[r²SCAN+rVV10] Fm-3m Al(100) on Pm-3m YbIn(100): interface separation energy = 1.98 J/m^2, shortest film–substrate distance = 2.88 Å, interfacial contact potential = 1.40 eV
[HSE06] Li3Pu3SnS8 in R-3m: computed Eg = 0.70 eV
[r²SCAN+rVV10] Pm-3m NdZn(110) on Fm-3m HgPo(110): interface separation energy = 2.29 J/m^2, shortest film–substrate distance = 2.69 Å, interfacial contact potential = -1.41 eV
[r2SCAN] Ag2SrF4 in #12: energy above the convex hull = 126 meV per atom, E_coh per atom = 3.93 eV atom⁻¹, mass density = 4.98 g/cm^3
[r2SCAN] C14 Be2W in #194: imaginary part of the interband dielectric function at 3 eV = 20, imaginary part of the interband dielectric function at 5 eV = 12
[r2SCAN] Pt2AuIn in Pmmm: number of electrons in occupied 5p states per In atom = 2.2, normalized first moment of the occupied In 5p projected density of states about EF = -4.73 eV
[r²SCAN+U+rVV10] RbNiI3 in P63/mmc: average QTAIM atomic volume of Rb = 31.1 Å3, average QTAIM atomic volume of Ni = 12.3 Å3, average QTAIM atomic volume of I = 45.1 Å3
[r2SCAN] Pt2RuZr in #123: ηQ(Ru) = 0.00
[r2SCAN] Li2SeO4·H2O in #4: maximum Pockels coefficient r_max = 1.13 pm/V, maximum n³r = 4.07 pm/V, maximum electro-optic figure of merit n³r/ε (ε along the field) = 0.66 pm/V
[HSE06] Sc6CuAuIn4 in I4/mmm: average volume per atom = 21.2 A^3/atom
[r²SCAN0] PtSe2 in #164 (remark: it relaxed far from the starting structure): a-axis lattice constant = 3.677 Å, lattice parameter c = 6.034 Å [observed: a = 3.724, c = 5.062 Å (trigonal, C6)]
[r2SCAN] KFrI2 in #166, (0001)-plane biaxial strain: +3%: lowest Γ-point phonon frequency excluding acoustic modes (imaginary reported as negative) = 45.17 cm^-1, orientationally averaged electronic relative permittivity εr,∞ = 2.702, polarization-averaged long-wavelength refractive index = 1.644, birefringence n∥ − n⊥ relative to the optic axis = 0.005
[r²SCAN+rVV10] TiGdBa3S6 in #167: electric field gradient Vzz at S = 1.82 ×10²¹ V/m², ηQ(S) = 0.75, abs(CQ) for S = 3.05 MHz, frequency of the uppermost S NQR line = 1.66 MHz
[r²SCAN+U and HSE06] Sr2NiSe2O6Cl2 in #14: electronic dielectric constant = 3.29, ionic dielectric constant = 7.14, refraction index = 1.81, birefringence Δn = 0.090, electronic zero-frequency reflectivity R(0) = 0.084, electronic polarizability αe = 21.8 Å³ per formula unit
[r2SCAN] Zn2O2H2(010) slab in #36: surface ionization energy = 6.94 eV
[r²SCAN+rVV10] RhCa2B in #160: average net Bader charge per Rh atom = -1.34 e, average net Bader charge per B atom = -0.40 e
[r2SCAN] ordered SrNiRuSi1.5Ge0.5 in #5, (001)-plane biaxial strain: -1.5%: a-axis lattice constant = 5.622 Å, lattice parameter b = 10.72 Å, lattice parameter c = 5.746 Å, mass density = 6.248 g/cm^3, mean nearest-neighbour (NN) spacing = 2.497 Å, shortest bond length from Ru to its first coordination sphere = 2.322 Å
[r²SCAN+rVV10 shifted to the HSE06 gap] K2BaPaTe4 in P2/m: computed absorption onset relative to the band gap = 1.05 eV, lowest photon energy with direct absorption coefficient α_dir ≥ 10 μm⁻¹ = 3.68 eV, linear absorption coefficient (direct transitions, 589 nm) = 0.26 per μm, ideal solar cell efficiency η (thickness L = 0.5 μm, direct absorption) = 8.4 %
[r²SCAN+rVV10 shifted to the HSE06 gap] NaMnScTe3 in Cmcm: a-axis refractive index at 589 nm = 4.63, RI at 589 nm (along b) = 3.30, refractive index along the c axis at 589 nm = 4.26
[TPSS] NbSc2SiO7 in #8 (remark: doubtful: a missing or small moment may come from starting with too little spin, or none): electronic DOS in a window of about ±0.4 eV centered on the Fermi energy = 0.367 states/eV per atom
[HSE06] ordered Mg0.5Hg0.5SiP2 in #82: computed Eg^dir = 2.21 eV, computed band gap in the presence of spin-orbit coupling = 2.19 eV, computed minimum direct band gap with spin-orbit coupling = 2.20 eV
[r²SCAN+rVV10 with HSE06 band edges] PtTeSe on Sb2Te3: conduction band lineup (PtTeSe measured from Sb2Te3) = 0.0946 eV
[dielectric-dependent PBE0] amorphous Y0.7B0.3O1.5 on 4H-SiC (remark: a learned potential made the glass): computed forbidden gap width of the dielectric = 6.491 eV
[r²SCAN+rVV10] Pnma PdSi(011) on P4/mbm Hf3Ge2(100): interface separation energy = 3.23 J/m^2, shortest film–substrate distance = 2.40 Å, interfacial contact potential = 1.46 eV